First-principles data

We ran LDA on MnRh2Pd6 in C2/m, monoclinic (remark: not the ground state) and found that its magnetic moment is 3.37 μB/formula unit. When Ba2CrTcO6 in R-3m is calculated with r2SCAN+U, the magnetic moment is 1.0 μB/formula unit.